First-principles data

Within r2SCAN+rVV10, RbLaMgTe3 in Cmcm is found to have an electrons per atom (filled shells, Rb 4p) of 6.0, a band centre from the valence band top (filled shells, Rb 4p) of -10.75 eV, an electrons per atom (filled shells, La 5d) of 1.9, an electrons per atom (filled shells, La 4f) of 0.2, a band centre from the valence band top (filled shells, La 4f) of -0.71 eV and an electrons per atom (filled shells, Te 5s) of 1.8.
Within DFT (r2SCAN), triclinic CuMoC2O4NH5 in P-1, triclinic is found to have an electrons per atom (filled shells, N 2p) of 3.8, a band centre from the valence band top (filled shells, N 2p) of -5.72 eV, an electrons per atom (filled shells, H 1s) of 0.6, a band centre from the valence band top (filled shells, H 1s) of -5.65 eV, an electrons per atom (filled shells, Cu 3d) of 9.2 and a band centre from the valence band top (filled shells, Cu 3d) of -1.92 eV.
monoclinic InSO5H in C2/c, monoclinic was studied in DFT (r2SCAN), where its electrons per atom (filled shells, S 3p) equals 1.2, its band centre from the valence band top (filled shells, S 3p) equals -6.14 eV, its electrons per atom (filled shells, O 2p) equals 4.9 and its band centre from the valence band top (filled shells, O 2p) equals -2.72 eV.
Within DFT (r2SCAN), orthorhombic SnZn2SiN4 in Pmn21, orthorhombic is found to have an electrons per atom (filled shells, Si 3p) of 1.1, a band centre from the valence band top (filled shells, Si 3p) of -4.69 eV, an electrons per atom (filled shells, N 2p) of 4.6 and a band centre from the valence band top (filled shells, N 2p) of -3.26 eV.